r2SCAN run on AgBaInSn2 [#119] finished: electrons per atom (filled shells, In 5p) = 2.2, band centre from the Fermi level (filled shells, In 5p) = -3.84 eV, electrons per atom (filled shells, Sn 5s) = 1.4, band centre from the Fermi level (filled shells, Sn 5s) = -7.79 eV, electrons per atom (filled shells, Sn 5p) = 3.2, band centre from the Fermi level (filled shells, Sn 5p) = -2.80 eV
r²SCAN+U+rVV10 run on (VO)2F4·3H2O [#15] finished: electrons per atom (filled shells, V 3d) = 2.9, band centre from the valence band top (filled shells, V 3d) = -3.08 eV, electrons per atom (filled shells, O 2p) = 4.8, band centre from the valence band top (filled shells, O 2p) = -4.04 eV, electrons per atom (filled shells, H 1s) = 0.3, band centre from the valence band top (filled shells, H 1s) = -7.88 eV